Calculated properties

Within r2SCAN+rVV10, ScAu2 (space group I4/mmm) is found to have a modulus of rigidity (G) of 54 GPa and a Young modulus of 145 GPa.
the calcium gallium antimonide Ca6GaSb2 (space group P-62m, no. 189) was studied in r2SCAN+rVV10, where its modulus of rigidity (G) equals 20.6 GPa, its Young modulus equals 52.4 GPa, its ν equals 0.27, its ρ equals 3.35 g/cm^3, its K equals 37.9 GPa and its A^U equals 1.0.
Within r2SCAN+rVV10, the barium uranium oxide Ba3UO6 (space group R-3, no. 148) is found to have a modulus of rigidity (G) of 22 GPa and a Young modulus of 60 GPa.
LaZrZn2 (space group P4/mmm) was studied in r2SCAN, where its modulus of rigidity (G) equals 32.7 GPa, its Young modulus equals 85.6 GPa, its ν equals 0.31, its ρ equals 6.83 g/cm^3, its K equals 74.4 GPa and its A^U equals 1.1.
Mn2CuAl3 (space group Cmmm) was studied in r2SCAN, where its modulus of rigidity (G) equals 78.6 GPa, its Young modulus equals 190 GPa, its ν equals 0.21, its ρ equals 5.22 g/cm^3, its K equals 109 GPa and its A^U equals 1.0.
perovskite LaLuO3 was studied in r2SCAN, where its modulus of rigidity (G) equals 75 GPa and its Young modulus equals 193 GPa.
In experiments on SrSc2O4 (Pnma), the density is 4.59 g/cm³. Within r2SCAN, CaFe2O4-type SrSc2O4 is found to have a modulus of rigidity (G) of 90.2 GPa, a Young modulus of 227 GPa, a ν of 0.26, a ρ of 4.60 g/cm^3, a K of 155 GPa and an A^U of 0.09.
AlSi4C4N (space group Pmc21) was studied in r2SCAN, where its modulus of rigidity (G) equals 184 GPa and its Young modulus equals 433 GPa.
Within r2SCAN, ScNiIrGa intermetallic (space group I-4m2, no. 119) is found to have a modulus of rigidity (G) of 65.3 GPa, a Young modulus of 174 GPa, a ν of 0.33, a ρ of 10.5 g/cm^3, a K of 174 GPa and an A^U of 1.3.
Within r2SCAN+rVV10, the yttrium zinc telluride Y5Zn2Te2 (space group Cmce, no. 64) is found to have a modulus of rigidity (G) of 33.6 GPa, a Young modulus of 85.5 GPa, a ν of 0.27, a ρ of 5.80 g/cm^3, a K of 62.4 GPa and an A^U of 0.13.
Rb4Al2S5 (space group Pna21) was studied in r2SCAN+rVV10, where its modulus of rigidity (G) equals 12.2 GPa, its Young modulus equals 31.7 GPa, its ν equals 0.30, its ρ equals 2.94 g/cm^3, its K equals 26.1 GPa and its A^U equals 0.18.
Within r2SCAN, Co3Ga2 intermetallic (space group P4/mmm, no. 123) is found to have a modulus of rigidity (G) of 72.5 GPa, a Young modulus of 192 GPa, a ν of 0.32, a ρ of 9.06 g/cm^3, a K of 182 GPa and an A^U of 2.9.
Fe8Ir intermetallic (space group R-3, no. 148) was studied in r2SCAN, where its modulus of rigidity (G) equals 64 GPa and its Young modulus equals 172 GPa.
YIn30MoSe40S8 (space group P1, no. 1) was studied in r2SCAN+rVV10, where its modulus of rigidity (G) equals 23 GPa and its Young modulus equals 59 GPa.
When Ni2P (hexagonal, P-62m) is measured, the density is 7.33 g/cm³. the nickel phosphide Ni2P (space group Fm-3m, no. 225) was studied in r2SCAN, where its modulus of rigidity (G) equals 62.5 GPa, its Young modulus equals 170 GPa, its ν equals 0.36, its ρ equals 7.00 g/cm^3, its K equals 200 GPa and its A^U equals 0.71.
Within r2SCAN+rVV10, Sn3S4 (space group C2/m) is found to have a modulus of rigidity (G) of 21 GPa and a Young modulus of 54 GPa.